monolayer WSe2 on TaSe2 by r2SCAN+rVV10 -> unrelaxed interfacial cleavage energy 0.306 J/m2, equilibrium interlayer distance deq 3.442 Å, WF of the contact 5.621 eV, ΔE_vac on adding the sheet -0.316 eV
Sb5(PO4)6 in P1 by r²SCAN -> energy above the ground-state hull 65 meV per atom, crystal binding energy relative to isolated atoms 4.84 eV/atom, crystallographic density Dx 3.80 g/cc, SOC-corrected formation energy -1.946 eV/atom